First-principles data

With r2SCAN, we obtain for Ga1 Mn1 S7 Sm3 (#173) (at 600 K) a κ$_{ph}$ of 1.0 W m⁻¹ K⁻¹, an isotopically pure lattice thermal conductivity of 1.0 W m⁻¹ K⁻¹, a κ$_{lat}$ (grain size 100 nm) of 0.84 W m⁻¹ K⁻¹, a lattice thermal diffusivity of 0.54 mm²/s, an isochoric heat capacity Cv of 1.87 MJ/(m³ K) and a heat-capacity-weighted anharmonic phonon linewidth as a percentage of frequency of 5.3.

Calculations on ilmenite-type MnGeO$_{3}$ (#148) (at 600 K) with r2SCAN+U yield a κ$_{ph}$ of 5.1 W m⁻¹ K⁻¹, an isotopically pure lattice thermal conductivity of 5.1 W m⁻¹ K⁻¹, a κ$_{lat}$ (grain size 100 nm) of 3.9 W m⁻¹ K⁻¹, a lattice thermal diffusivity of 1.4 mm²/s, an isochoric heat capacity Cv of 3.64 MJ/(m³ K) and a heat-capacity-weighted anharmonic phonon linewidth as a percentage of frequency of 4.0.

With r2SCAN, we obtain for SrS2 (I4/mcm) (at 300 K) a κ$_{L}$,a of 4.8 W m⁻¹ K⁻¹, a LTC along the b-axis of 4.8 W m⁻¹ K⁻¹ and a lattice part of the thermal conductivity along c of 4.3 W m⁻¹ K⁻¹.

With r2SCAN+U, we obtain for Al2 Fe1 O4 (#141) (at 600 K) a κ$_{ph}$ of 6.8 W m⁻¹ K⁻¹, an isotopically pure lattice thermal conductivity of 6.8 W m⁻¹ K⁻¹, a κ$_{lat}$ (grain size 100 nm) of 5.3 W m⁻¹ K⁻¹, a lattice thermal diffusivity of 1.8 mm²/s, an isochoric heat capacity Cv of 3.86 MJ/(m³ K) and a heat-capacity-weighted anharmonic phonon linewidth as a percentage of frequency of 3.2.

With r2SCAN+U, we obtain for Ge2 Mg1 Ni1 O6 (#15) (at 300 K) a κ$_{ph}$ of 7.6 W m⁻¹ K⁻¹, an isotopically pure lattice thermal conductivity of 7.6 W m⁻¹ K⁻¹, a κ$_{lat}$ (grain size 100 nm) of 4.7 W m⁻¹ K⁻¹, a lattice thermal diffusivity of 2.9 mm²/s, an isochoric heat capacity Cv of 2.58 MJ/(m³ K) and a heat-capacity-weighted anharmonic phonon linewidth as a percentage of frequency of 1.7.

Calculations on Ca1 F1 S2 Sc1 (#129) (at 300 K) with r2SCAN yield a κ$_{ph}$ of 6.8 W m⁻¹ K⁻¹, an isotopically pure lattice thermal conductivity of 6.9 W m⁻¹ K⁻¹, a κ$_{lat}$ (grain size 100 nm) of 5.2 W m⁻¹ K⁻¹, a lattice thermal diffusivity of 3.4 mm²/s, an isochoric heat capacity Cv of 2.00 MJ/(m³ K) and a heat-capacity-weighted anharmonic phonon linewidth as a percentage of frequency of 1.8.

With r2SCAN, we obtain for Se4 V2 Zr1 (#8) (at 300 K) a κ$_{ph}$ of 5.4 W m⁻¹ K⁻¹, an isotopically pure lattice thermal conductivity of 5.5 W m⁻¹ K⁻¹, a κ$_{lat}$ (grain size 100 nm) of 3.5 W m⁻¹ K⁻¹, a lattice thermal diffusivity of 2.9 mm²/s, an isochoric heat capacity Cv of 1.85 MJ/(m³ K) and a heat-capacity-weighted anharmonic phonon linewidth as a percentage of frequency of 0.91.

With r2SCAN+rVV10, we obtain for Pb7 Sn1 Te8 (#225) (at 300 K) a κ$_{ph}$ of 1.2 W m⁻¹ K⁻¹, an isotopically pure lattice thermal conductivity of 1.2 W m⁻¹ K⁻¹, a κ$_{lat}$ (grain size 100 nm) of 1.1 W m⁻¹ K⁻¹, a lattice thermal diffusivity of 0.99 mm²/s, an isochoric heat capacity Cv of 1.21 MJ/(m³ K) and a heat-capacity-weighted anharmonic phonon linewidth as a percentage of frequency of 6.6.

With r2SCAN+U, we obtain for Cr2 O6 Sr3 (#139) (at 600 K) a κ$_{ph}$ of 2.7 W m⁻¹ K⁻¹, an isotopically pure lattice thermal conductivity of 2.7 W m⁻¹ K⁻¹, a κ$_{lat}$ (grain size 100 nm) of 2.4 W m⁻¹ K⁻¹, a lattice thermal diffusivity of 0.96 mm²/s, an isochoric heat capacity Cv of 2.87 MJ/(m³ K) and a heat-capacity-weighted anharmonic phonon linewidth as a percentage of frequency of 5.5.

With r2SCAN, we obtain for rhombohedral LaCuO$_{3}$ (at 300 K) a κ$_{ph}$ of 3.3 W m⁻¹ K⁻¹, an isotopically pure lattice thermal conductivity of 3.3 W m⁻¹ K⁻¹, a κ$_{lat}$ (grain size 100 nm) of 3.0 W m⁻¹ K⁻¹, a lattice thermal diffusivity of 1.1 mm²/s, an isochoric heat capacity Cv of 2.97 MJ/(m³ K) and a heat-capacity-weighted anharmonic phonon linewidth as a percentage of frequency of 3.2.

Calculations on In1 O6 Y3 (#36) (at 300 K) with r2SCAN yield a κ$_{L}$,a of 3.0 W m⁻¹ K⁻¹, a LTC along the b-axis of 3.1 W m⁻¹ K⁻¹ and a lattice part of the thermal conductivity along c of 4.7 W m⁻¹ K⁻¹.

Calculations on B3 F3 Li2 O4 (#19) (at 300 K) with r2SCAN yield a lattice part of the thermal conductivity along c of 1.1 W m⁻¹ K⁻¹.

With r2SCAN, we obtain for Bi1 Hf2 In1 Ni2 (#122) (at 300 K) a κ$_{ph}$ of 13 W m⁻¹ K⁻¹, an isotopically pure lattice thermal conductivity of 13 W m⁻¹ K⁻¹, a κ$_{lat}$ (grain size 100 nm) of 7.0 W m⁻¹ K⁻¹, a lattice thermal diffusivity of 6.2 mm²/s, an isochoric heat capacity Cv of 2.04 MJ/(m³ K) and a heat-capacity-weighted anharmonic phonon linewidth as a percentage of frequency of 0.67.

With r2SCAN+U, we obtain for Li1 Ni1 O8 Rb5 Si2 (#15) (at 300 K) a κ$_{L}$,a of 1.0 W m⁻¹ K⁻¹, a LTC along the b-axis of 0.55 W m⁻¹ K⁻¹ and a lattice part of the thermal conductivity along c of 0.80 W m⁻¹ K⁻¹.

With r2SCAN, we obtain for Gd6 O12 W1 (#148) (at 300 K) a κ$_{L}$,a of 3.7 W m⁻¹ K⁻¹, a LTC along the b-axis of 3.7 W m⁻¹ K⁻¹ and a lattice part of the thermal conductivity along c of 4.7 W m⁻¹ K⁻¹.

Calculations on Mn4 O8 Sr1 (#12) (at 600 K) with r2SCAN+U yield a κ$_{ph}$ of 5.4 W m⁻¹ K⁻¹, an isotopically pure lattice thermal conductivity of 5.4 W m⁻¹ K⁻¹, a κ$_{lat}$ (grain size 100 nm) of 4.6 W m⁻¹ K⁻¹, a lattice thermal diffusivity of 2.0 mm²/s, an isochoric heat capacity Cv of 2.73 MJ/(m³ K) and a heat-capacity-weighted anharmonic phonon linewidth as a percentage of frequency of 2.7.